spin-polarised G0W0 from HSE06 gives MnAg2SiS4 (No. 82) (start: HSE06) a HSE06+G0W0 offset of the lowest empty d level above the conduction band minimum of 1.11 eV.